Calculated properties

r²SCAN gives Ca<sub>3</sub>Pd<sub>2</sub>Ag(001) surface (P4/mmm, tetragonal) (terminated by a half-occupied layer of Ag, with Ca beneath) a tensile surface stress averaged over directions of 0.5 N/m.

r²SCAN gives ZrNb<sub>2</sub>TaS<sub>8</sub> (P3m1, trigonal) a theoretical band gap of 0.00 eV.